{"compound": "O6SU (001) surface", "space_group": "C2/m", "method": "r²SCAN+rVV10", "E_vac − E_VBM [eV]": 8.88}
{"compound": "C8H4ClN2OTl (012) surface", "space_group": "P2_1/c", "system": "terminated by H over TlH2 and C, from the bulk band edges", "method": "HSE", "E_vac − E_VBM [eV]": 5.64}